DFT results

compound; symmetry; functional; result
Cu3Ir4O12; Im-3; r²SCAN; conventional cell volume (Z = 2) 400.5 Å³
Cu3Ba; R3m; r²SCAN; "cell volume V (hexagonal axes) 826.9 Å³; number of formula units Z 9"
Cr2AgO7; Cmcm; r2SCAN+U; unit-cell volume (40 atoms) 690.4 Å³
Co5PtSi3; Amm2; PET-OMat-S (machine-learned potential); "unit cell volume 216.4 Å³; number of atoms in the cell 18"
In2SbI; P-6m2; rev-vdW-DF2; "cell volume (8 atoms) 311.6 Å³; volume per atom 38.95 Å³"
calcium magnesium nitride; P-3m1; r²SCAN; unit cell volume (Z = 1) 65.35 Å³
Pd4PtCo4; I4/mmm; MACE-MPA-0 (machine-learned potential); unit cell volume (18 atoms) 245.5 Å³
Hf4C3N; Pm-3m; r²SCAN; cell volume (8 atoms) 98.08 Å³